DFT results

Q: What does r2SCAN meta-GGA give for Y3RhZn2 (Cmmm, No. 65)?
A: The free-carrier plasma frequency is 3.4 eV, the ⟨v_F²⟩^(1/2) is 0.42 ×10⁶ m/s, the N(E_F) for both spins is 0.54 per eV per atom, the λ_e-ph is 0.39, the transport electron-phonon coupling constant is 0.41 and the phonon energy at 50% of the integrated transport EPC strength λ_tr is 11 meV.